{"formula": "Te0.933O0.067", "sg": "P3121", "case": "random mixed crystal", "xc": "r2SCAN+rVV10", "remark": "The cell didn't keep the structure that is given, since its atoms moved up to 0.9 Å from their sites, so its values are those of a distorted form", "average Te–Te bond length [Å]": 2.85, "mean Te–O bond distance in the given structure [Å]": 2.04}